Formula, Symmetry, Theory, Remark, Result
bilayer CsHg5Cl11, -, r2SCAN+rVV10, this method failed a lab check: normal stiffness, kn 43.7 GPa/nm
ZrMoSi (zirconium molybdenum silicide), "Pnma, No. 62", PBEsol, -, enthalpy of formation -0.78 eV/atom
intermetallic YIrAl5, "P4/mmm, No. 123", r²SCAN, -, ωp (E ∥ a) 5.3 eV; plasma energy along the c axis 3.3 eV
Ga6P3SbAs2, "Cm, No. 8", PBEsol, -, average volume per atom 22.2 A^3/atom